Simulation summary

* Au2 Ni1 Pd3 Zn2 (Fmmm): PBEsol+DMFT Sommerfeld coefficient 25.936 mJ/(mol K²)
* Ni1 Pt14 Ta1 (P4/mmm): r²SCAN E_above_hull 38 meV per atom, E$_{coh}$ per atom 6.00 eV atom⁻¹, D(E$_{F}$) 1.12 per eV per atom, bare linear specific-heat coefficient γ$_{b}$ 42.2 mJ/(mol K²), theoretical density 20.35 g/cc, formation energy per atom including spin-orbit coupling -0.227 eV atom⁻¹
* Y8As3PSe4 (R-3m): r²SCAN E_above_hull 2 meV per atom, E$_{coh}$ per atom 5.44 eV atom⁻¹, D(E$_{F}$) 0.36 per eV per atom, bare linear specific-heat coefficient γ$_{b}$ 13.4 mJ/(mol K²), theoretical density 5.51 g/cc
* Pb2 S3 Sr1 (P$\bar{3}$m1): PBEsol S_298.15 247.20 J/(mol K)
* Ag1 Ba4 Te3 (Pmmm): r2SCAN+rVV10 E_above_hull 97 meV per atom, E$_{coh}$ per atom 4.00 eV atom⁻¹, D(E$_{F}$) 0.70 per eV per atom, bare linear specific-heat coefficient γ$_{b}$ 13.28 mJ/(mol K²), theoretical density 5.09 g/cc, formation energy per atom including spin-orbit coupling -1.544 eV atom⁻¹
* O6 Sr2 Ta1 Zn1 (C2/m): r²SCAN E_above_hull 69 meV per atom, E$_{coh}$ per atom 5.74 eV atom⁻¹, D(E$_{F}$) 0.34 per eV per atom, bare linear specific-heat coefficient γ$_{b}$ 8.1 mJ/(mol K²), theoretical density 6.82 g/cc, formation energy per atom including spin-orbit coupling -2.731 eV atom⁻¹
* F2 O2 W1 (Cmcm): r2SCAN+rVV10 entropy of lattice vibrations at 50 K 9.0 J/(mol K), entropy of lattice vibrations at 100 K 29.5 J/(mol K), entropy of lattice vibrations at 200 K 71.0 J/(mol K), entropy of lattice vibrations at 298 K 104.5 J/(mol K), entropy of lattice vibrations at 600 K 177.5 J/(mol K), entropy of lattice vibrations at 1000 K 237.5 J/(mol K)
* Co2 Nb4 Pd1 Se12 (C2/m): r2SCAN+rVV10 E_above_hull 0.0 meV per atom, E$_{coh}$ per atom 4.69 eV atom⁻¹, D(E$_{F}$) 0.10 per eV per atom, bare linear specific-heat coefficient γ$_{b}$ 4.6 mJ/(mol K²), theoretical density 6.32 g/cc
* amorphous SnHfO$_{x}$ (Sn:Hf = 71:29): r2SCAN+rVV10 (remark: a learned potential made the glass) vibrational contribution to the entropy at 300 K 2.38 k_B per atom, zero point energy E$_{ZP}$ 68.6 meV per atom
* Al3 Co1 Cu2 Hf2 Zr1 (Amm2): r²SCAN E_above_hull 2 meV per atom, E$_{coh}$ per atom 5.12 eV atom⁻¹, D(E$_{F}$) 0.63 per eV per atom, bare linear specific-heat coefficient γ$_{b}$ 13.32 mJ/(mol K²), theoretical density 8.28 g/cc, formation energy per atom including spin-orbit coupling -0.491 eV atom⁻¹
* Co1 La1 Ni1 P2 (I$\bar{4}$m2): r²SCAN E_above_hull 10 meV per atom, E$_{coh}$ per atom 5.05 eV atom⁻¹, D(E$_{F}$) 0.42 per eV per atom, bare linear specific-heat coefficient γ$_{b}$ 4.95 mJ/(mol K²), theoretical density 6.56 g/cc
* La1 Rh4 Sc5 (P4/mmm): r²SCAN E_above_hull 31 meV per atom, E$_{coh}$ per atom 5.42 eV atom⁻¹, D(E$_{F}$) 0.53 per eV per atom, bare linear specific-heat coefficient γ$_{b}$ 12.4 mJ/(mol K²), theoretical density 6.70 g/cc
* Co1 Mo1 Nb2 (Fm$\bar{3}$m): PBEsol+DMFT Sommerfeld coefficient 18.356 mJ/(mol K²)
* Br3 Mn1 Rb1 (P6$_{3}$cm): r2SCAN+U+rVV10 entropy of lattice vibrations at 50 K 53.0 J/(mol K), entropy of lattice vibrations at 100 K 115.0 J/(mol K), entropy of lattice vibrations at 200 K 193.0 J/(mol K), entropy of lattice vibrations at 298 K 241.0 J/(mol K), entropy of lattice vibrations at 600 K 327.0 J/(mol K), entropy of lattice vibrations at 1000 K 390.5 J/(mol K)
* CoNi3 (Imm2), (100) surface, 3.7 Å film: PBEsol+DMFT Sommerfeld coefficient 115.32 mJ/(mol K²)
* B1 Ca1 Cu2 S4 (I$\bar{4}$2m): r²SCAN E_above_hull 36 meV per atom, E$_{coh}$ per atom 4.38 eV atom⁻¹, D(E$_{F}$) 0.48 per eV per atom, bare linear specific-heat coefficient γ$_{b}$ 9.04 mJ/(mol K²), theoretical density 3.82 g/cc
* Cs3Ag2Cl2F5 (I4/mmm): r²SCAN E_above_hull 40 meV per atom, E$_{coh}$ per atom 3.21 eV atom⁻¹, D(E$_{F}$) 0.15 per eV per atom, bare linear specific-heat coefficient γ$_{b}$ 4.2 mJ/(mol K²), theoretical density 4.84 g/cc
* Ca3 Ga2 N4 (C2/c): r²SCAN entropy of lattice vibrations at 50 K 9.0 J/(mol K), entropy of lattice vibrations at 100 K 40.5 J/(mol K), entropy of lattice vibrations at 200 K 117.0 J/(mol K), entropy of lattice vibrations at 298 K 182.7 J/(mol K), entropy of lattice vibrations at 600 K 321.3 J/(mol K), entropy of lattice vibrations at 1000 K 432.0 J/(mol K)
* La1 Ni1 Si2 (R3m), constrained to the SrNiSi$_{2}$ lattice: PBEsol+DMFT Sommerfeld coefficient 5.488 mJ/(mol K²)
* La2 O2 Sc4 Si3 (I4/mmm): r²SCAN E_above_hull 37 meV per atom, E$_{coh}$ per atom 5.69 eV atom⁻¹, D(E$_{F}$) 0.33 per eV per atom, bare linear specific-heat coefficient γ$_{b}$ 8.7 mJ/(mol K²), theoretical density 4.35 g/cc
* Ba2AlZrS5 (Cmc21): r2SCAN+rVV10 E_above_hull 73 meV per atom, E$_{coh}$ per atom 5.26 eV atom⁻¹, D(E$_{F}$) 0.25 per eV per atom, bare linear specific-heat coefficient γ$_{b}$ 5.31 mJ/(mol K²), theoretical density 4.12 g/cc
* PdAu2Zn6 (C2/m): r²SCAN E_above_hull 8 meV per atom, E$_{coh}$ per atom 2.47 eV atom⁻¹, D(E$_{F}$) 0.19 per eV per atom, bare linear specific-heat coefficient γ$_{b}$ 4.14 mJ/(mol K²), theoretical density 11.2 g/cc, formation energy per atom including spin-orbit coupling -0.283 eV atom⁻¹
* Au1 Pd2 Zn4 (I4/mmm): r²SCAN E_above_hull 59 meV per atom, E$_{coh}$ per atom 2.87 eV atom⁻¹, D(E$_{F}$) 0.28 per eV per atom, bare linear specific-heat coefficient γ$_{b}$ 4.62 mJ/(mol K²), theoretical density 10.08 g/cc, formation energy per atom including spin-orbit coupling -0.374 eV atom⁻¹
* In4PAsBi2 (P-42m): PET-OMAD-S (machine-learned potential) softest optical mode frequency at q = 0 (negative if unstable) 29.63 cm⁻¹, orientation-averaged linear thermal expansion coefficient α$_{L}$(300 K) 6.747 ×10⁻⁶ K⁻¹, average Grüneisen parameter at 300 K 0.731, Cp (300 K) 192.48 J/(mol K), S_298.15 353.92 J/(mol K)